DFT results

## Pd3Cu (space group Pm-3m)
PBEsol results
remark: doubtful
average v_F: 3.234 10⁵ m/s